Calculated properties

ThCo<sub>4</sub>B (P6/mmm) | r2SCAN (remark: the magnetic order is undecided) | largest atomic magnetic moment 1.85 Bohr magnetons | magnetization 0.52 T | absolute spin polarisation at the Fermi level 36 %
WSi2O6 (C2/c) | r2SCAN+U | formation energy per atom -2.66 eV/atom
PtAu2Sn4 (C2/m) | r2SCAN | electronic density of states at the Fermi level N(E<sub>F</sub>) 0.40 per eV per atom
C<sub>7</sub>H<sub>7</sub>ClCuNO<sub>2</sub> (P2<sub>1</sub>/c) | r2SCAN+rVV10 shifted to the HSE06 gap | calculated onset energy in excess of the band gap E<sub>g</sub> 0.07 eV | direct-transition absorption onset at α = 10 × 10⁴ cm⁻¹ 3.46 eV | direct absorption coefficient at 589 nm 0.00 per μm | limiting efficiency of a 0.5-micrometre-thick solar cell based on the direct absorption spectrum 9.7 %
Ca2IrPtSn4 (Amm2) | r2SCAN | Ca 3d projected DOS at the Fermi level (states/eV per Ca atom) 0.22 | Ir 5d projected DOS at the Fermi level (states/eV per Ir atom) 0.44 | Pt 5d projected DOS at the Fermi level (states/eV per Pt atom) 0.21 | Sn 5s projected DOS at the Fermi level (states/eV per Sn atom) 0.085 | Sn 5p projected DOS at the Fermi level (states/eV per Sn atom) 0.28
amorphous Ge<sub>31</sub>Sb<sub>24</sub>Se<sub>45</sub> | r2SCAN (remark: a learned potential made the glass) | ε<sub>s</sub> 21.9
Zn<sub>2</sub>Ga<sub>3</sub> (P-3m1) | r2SCAN | maximum ρλ over the transport axes 8.65 ×10⁻¹⁶ Ω m²
Li16Ta2ON8 (R-3), at 300 K | r2SCAN | grain-interior phonon thermal conductivity parallel to a at 100 nm grain size 3.6 W m⁻¹ K⁻¹ | κ<sub>L</sub> ∥ b (within one 100 nm grain) 3.6 W m⁻¹ K⁻¹ | c-axis lattice thermal conductivity of a single 100 nm grain 3.4 W m⁻¹ K⁻¹
Rb<sub>8</sub>Sb<sub>2</sub>Se (Immm) | r2SCAN+rVV10 | m<sub>e</sub>* along a 0.19 mₑ | m<sub>e</sub>*[001] 0.21 mₑ | m<sub>e</sub>* along b 0.23 mₑ
NbPdCu4 (F-43m), neutral B interstitial, 24-atom cell, from the pure elements | PET-MAD-S 1.6 (machine-learned potential) | ΔE<sub>f</sub> 1.87 eV
NiAs-type BaO, S substitutional on O | DD-RSH-CAM | E(2+/0) - E<sub>VBM</sub> 1.65 eV | E<sub>CBM</sub> - E(2+/0) 3.29 eV
Ga<sub>3</sub>VO<sub>7</sub> (R3m), O vacancy defect, 9b position, fractional coordinates 0.2, 0.8, 0.77 | HSE06 (remark: further charges may be stable; The perfect crystal gains by a distortion that a defect or a carrier set off in another calculation, so it is probably unstable at 0 K, and these numbers are for the undistorted form) | E(2+/+) - E<sub>VBM</sub> 2.98 eV | E<sub>CBM</sub> - E(2+/+) 2.01 eV | E(+/0) - E<sub>VBM</sub> 4.87 eV | E<sub>CBM</sub> - E(+/0) 0.12 eV